Q: What does hybrid DFT (HSE06) give for PaCe5N6 [#12]?
A: The max. abs. magnetic moment per Ce atom (within atomic spheres) is 0.90 Bohr magnetons.

Q: What does hybrid DFT (HSE06) give for La2CoSnO6 [C2/m]?
A: The max. abs. magnetic moment per Co atom (within atomic spheres) is 2.62 Bohr magnetons.

Q: What does hybrid DFT (HSE06) give for MnSrLiCl6 [#5]?
A: The max. abs. magnetic moment per Mn atom (within atomic spheres) is 3.76 Bohr magnetons.

Q: What does hybrid DFT (HSE06) give for Mo2SrBa3O9 [#164]?
A: The max. abs. magnetic moment per Mo atom (within atomic spheres) is 0.45 Bohr magnetons.

Q: What does hybrid DFT (HSE06) give for Mn3Cs4Cl10 [#139]?
A: The max. abs. magnetic moment per Mn atom (within atomic spheres) is 4.49 Bohr magnetons.

Task: estimate the hybrid DFT (HSE06) result for VAlNa2F7 [#74].
Answer: max. abs. magnetic moment per V atom (within atomic spheres) 2.24 Bohr magnetons

Q: What does hybrid DFT (HSE06) give for LaTcO4Br [C2/m]?
A: The max. abs. magnetic moment per Tc atom (within atomic spheres) is 0.42 Bohr magnetons.

Q: What does hybrid DFT (HSE06) give for CoMgCl4 [#10]?
A: The max. abs. magnetic moment per Co atom (within atomic spheres) is 2.69 Bohr magnetons.

Q: What does hybrid DFT (HSE06) give for MnPb2O4 [#114]?
A: The max. abs. magnetic moment per Mn atom (within atomic spheres) is 2.63 Bohr magnetons.

Q: What does hybrid DFT (HSE06) give for MnP3O9 [Cc]?
A: The max. abs. magnetic moment per Mn atom (within atomic spheres) is 3.34 Bohr magnetons.

Task: estimate the hybrid DFT (HSE06) result for MnZnTeO6 [#163].
Answer: max. abs. magnetic moment per Mn atom (within atomic spheres) 2.61 Bohr magnetons

Q: What does hybrid DFT (HSE06) give for Sr2HfIrO6 [C2/m]?
A: The max. abs. magnetic moment per Ir atom (within atomic spheres) is 0.52 Bohr magnetons.

Task: estimate the hybrid DFT (HSE06) result for BiFe2Cl8 [C2/m].
Answer: max. abs. magnetic moment per Fe atom (within atomic spheres) 3.69 Bohr magnetons and max. abs. magnetic moment per Cl atom (within atomic spheres) 0.13 Bohr magnetons

Q: What does hybrid DFT (HSE06) give for InCeK2Cl8 [#10]?
A: The max. abs. magnetic moment per Ce atom (within atomic spheres) is 0.98 Bohr magnetons.

Task: estimate the hybrid DFT (HSE06) result for IrCr2BiO8 [#65].
Answer: max. abs. magnetic moment per Cr atom (within atomic spheres) 2.39 Bohr magnetons, max. abs. magnetic moment per Ir atom (within atomic spheres) 0.81 Bohr magnetons and max. abs. magnetic moment per O atom (within atomic spheres) 0.16 Bohr magnetons

Q: What does hybrid DFT (HSE06) give for olivine-type MnCaGeO4?
A: The max. abs. magnetic moment per Mn atom (within atomic spheres) is 4.29 Bohr magnetons.